DFT results

Task: estimate the r2SCAN+rVV10 with HSE06 band edges result for P6/mmm ScB2(0001) on P63mc AlN(0001)B, fit 2 (remark: this method failed a lab check: a barrier's change between two metals on one substrate).
Answer: barrier height Φ_Bn 1.25 eV and barrier height Φ_Bp 4.40 eV

Q: What does r2SCAN+rVV10 with HSE06 band edges give for Td-WTe2/single-layer phosphorene (remark: this method failed a lab check: a barrier's change between two contacts, against spectra)?
A: The barrier height Φ_Bn is 0.875 eV and the barrier height Φ_Bp is 0.642 eV.

Task: estimate the r2SCAN with HSE06 band edges result for a Nb3Ga2/indium arsenide (001) Schottky junction (remark: this method failed its lab check).
Answer: barrier height Φ_Bn -0.41 eV and barrier height Φ_Bp 0.66 eV

Q: What does r2SCAN with HSE06 band edges give for a zirconium monohydride/gallium nitride (0001) Schottky junction (remark: this method failed its lab check)?
A: The barrier height Φ_Bn is -0.40 eV and the barrier height Φ_Bp is 3.56 eV.

Q: What does r2SCAN with HSE06 band edges give for a WNi4/silicon(111) Schottky junction (remark: this method failed its lab check)?
A: The barrier height Φ_Bn is 0.58 eV and the barrier height Φ_Bp is 0.54 eV.

Q: What does r2SCAN+rVV10 with HSE06 band edges give for NiAl(110) on Pb-ended PbTiO3(100) (tetragonal perovskite structure)?
A: The barrier height Φ_Bn is 0.92 eV.

Q: What does r2SCAN+rVV10 with HSE06 band edges give for cubic potassium(110)/cubic boron arsenide (110) (remark: this method failed a lab check: a barrier's change between two metals on one substrate)?
A: The barrier height Φ_Bn is 0.854 eV and the barrier height Φ_Bp is 0.901 eV.

Task: estimate the r2SCAN with hybrid band edges result for 4H-SiC with an a-Zn0.7Sc0.3O1.15 overlayer (remark: a learned potential made the glass; this method failed a lab check: barrier for electrons).
Answer: conduction band discontinuity (Zn0.7Sc0.3O1.15 relative to 4H-SiC) -1.008 eV

Q: What does r2SCAN+rVV10 with HSE06 band edges give for hafnium(0001) on top of scandium oxide (110)?
A: The barrier height Φ_Bn is 0.99 eV.

Q: What does r2SCAN with HSE06 band edges give for ScRu on 4H-SiC(0001) (remark: this method failed its lab check)?
A: The barrier height Φ_Bn is 1.11 eV and the barrier height Φ_Bp is 2.03 eV.

Q: What does r2SCAN+rVV10 with HSE06 band edges give for nickel monoaluminide (110)/single-layer molybdenum diselenide (remark: this method failed a lab check: a barrier's change between two contacts, against spectra)?
A: The barrier height Φ_Bn is 0.678 eV and the barrier height Φ_Bp is 1.128 eV.

Q: What does r2SCAN+rVV10 with HSE06 band edges give for orthorhombic SrNbO3(100)/cubic uranium trioxide (110), coincidence cell 2 (remark: this method failed a lab check: a barrier's change between two metals on one substrate)?
A: The barrier height Φ_Bn is 0.424 eV and the barrier height Φ_Bp is 1.91 eV.

Q: What does r2SCAN+rVV10 with HSE06 band edges give for Pm-3m MgAg(100) on Cmce Ta3I7(001) (remark: this method failed a lab check: a barrier's change between two metals on one substrate)?
A: The barrier height Φ_Bn is 0.516 eV and the barrier height Φ_Bp is 0.727 eV.

Task: estimate the r2SCAN+rVV10 with HSE06 band edges result for molybdenum(100)/single-layer tin monosulfide (remark: the sheet didn't stay whole; this method failed a lab check: a barrier's change between two contacts, against spectra).
Answer: barrier height Φ_Bn 0.962 eV and barrier height Φ_Bp 1.176 eV

Q: What does r2SCAN+rVV10 with HSE06 band edges give for nickel(001) on top of baddeleyite-type hafnium oxide (001)?
A: The barrier height Φ_Bn is 1.87 eV.
When Ni on HfO2 is measured, the Schottky barrier for electrons is 3.4 eV (ALD film on (100) Si, internal photoemission).

Task: estimate the r2SCAN+rVV10 with HSE06 band edges result for monoclinic hafnium tritelluride (001)/orthorhombic SrGd2O4(001) (remark: this method failed a lab check: a barrier's change between two metals on one substrate; 4f levels left out).
Answer: barrier height Φ_Bn 2.64 eV and barrier height Φ_Bp 2.45 eV

Task: estimate the r2SCAN+rVV10 with HSE06 band edges result for copper(111) on top of yttrium orthovanadate (100).
Answer: barrier height Φ_Bn 0.45 eV

Task: estimate the r2SCAN+rVV10 with HSE06 band edges result for hexagonal AuSn(10-10)/cubic barium stannate (100), coincidence cell 3 (remark: this method failed a lab check: a barrier's change between two metals on one substrate).
Answer: barrier height Φ_Bn -0.394 eV and barrier height Φ_Bp 2.98 eV

Task: estimate the r2SCAN with HSE06 band edges result for a nickel disilicide/silicon(110) Schottky junction, with Ca segregated at the interface (remark: this method failed its lab check).
Answer: barrier height Φ_Bn 0.32 eV and barrier height Φ_Bp 0.80 eV

Q: What does r2SCAN+rVV10 with HSE06 band edges give for cubic dirhodium phosphide (111)/orthorhombic yttrium fluoride (101) (remark: this method failed a lab check: a barrier's change between two metals on one substrate)?
A: The barrier height Φ_Bn is 3.65 eV and the barrier height Φ_Bp is 6.67 eV.

Task: estimate the r2SCAN+rVV10 with HSE06 band edges result for iridium(111) on top of yttrium fluoride (111).
Answer: barrier height Φ_Bn 4.79 eV

Q: What does r2SCAN with HSE06 band edges give for a VNi3/gallium nitride (10-10) Schottky junction (remark: this method failed its lab check)?
A: The barrier height Φ_Bn is 0.84 eV and the barrier height Φ_Bp is 2.31 eV.

Task: estimate the r2SCAN with hybrid band edges result for gallium nitride with an a-B0.5Hf0.5O1.07N0.46 overlayer (remark: a learned potential made the glass; this method failed a lab check: barrier for electrons).
Answer: conduction band discontinuity (B0.5Hf0.5O1.07N0.46 relative to GaN) 1.955 eV

Task: estimate the r2SCAN+rVV10 with HSE06 band edges result for tetragonal yttrium tetraboride (100)/hexagonal SrIn2P2(0001) (remark: this method failed a lab check: a barrier's change between two metals on one substrate).
Answer: barrier height Φ_Bn 0.30 eV and barrier height Φ_Bp 0.71 eV

Q: What does r2SCAN with HSE06 band edges give for ZrSi2 on Si(110)?
A: The barrier height Φ_Bn is 0.498 eV and the barrier height Φ_Bp is 0.621 eV.
Measurements on ZrSi2 on Si find a Schottky barrier for electrons of 0.55 eV (n-type, highest reported value) and a Schottky barrier for holes of 0.55 eV (p-type).

Q: What does r2SCAN+rVV10 with HSE06 band edges give for trigonal silver subfluoride (01-11)/cubic indium phosphide (110) (remark: this method failed a lab check: a barrier's change between two metals on one substrate)?
A: The barrier height Φ_Bn is 0.56 eV and the barrier height Φ_Bp is 0.82 eV.

Task: estimate the r2SCAN+rVV10 with HSE06 band edges result for Pnma Co2Si(001) on F-43m AlSb(110) (remark: this method failed a lab check: a barrier's change between two metals on one substrate).
Answer: barrier height Φ_Bn 0.706 eV and barrier height Φ_Bp 0.848 eV

Task: estimate the r2SCAN with HSE06 band edges result for a tungsten/silicon(001) Schottky junction.
Answer: barrier height Φ_Bn 0.441 eV and barrier height Φ_Bp 0.678 eV
Measurements on W on Si find a Schottky barrier for electrons of 0.66 eV (300 K, n-type, highest reported value) and a Schottky barrier for holes of 0.45 eV (p-type Si).

Task: estimate the r2SCAN+rVV10 with HSE06 band edges result for La(111) on YF3(010) (β-YF3 structure).
Answer: barrier height Φ_Bn 2.50 eV

Q: What does r2SCAN+rVV10 with HSE06 band edges give for I4/mcm CuAl2(101) on P21/c HfO2(111) (remark: this method failed a lab check: a barrier's change between two metals on one substrate)?
A: The barrier height Φ_Bn is 0.96 eV and the barrier height Φ_Bp is 4.70 eV.

Q: What does r2SCAN with HSE06 band edges give for a niobium monoboride/3C-SiC(001) Schottky junction (remark: this method failed its lab check)?
A: The barrier height Φ_Bn is 0.45 eV and the barrier height Φ_Bp is 1.77 eV.

Q: What does r2SCAN+rVV10 with HSE06 band edges give for iridium(100)/single-layer zirconium trisulfide (remark: the sheet didn't stay whole; this method failed a lab check: a barrier's change between two contacts, against spectra)?
A: The barrier height Φ_Bn is 0.306 eV and the barrier height Φ_Bp is 1.718 eV.